{"compound": "Pt5Au", "space_group": "Cmmm", "method": "r²SCAN", "mass per unit volume [g cm⁻³]": 20.70, "avg. NN distance r_NN [angstrom]": 2.784, "lattice constant a [angstrom]": 4.000, "lattice constant b [angstrom]": 11.90, "unit cell dimension c [angstrom]": 3.952, "mean bond length between the Pt site and its 12 nearest neighbours [angstrom]": 2.808}
{"compound": "Ti5Pd3", "space_group": "P4/mmm", "method": "PBEsol", "lowest optical phonon frequency at Γ (imaginary shown as negative) [cm-1]": 67.66}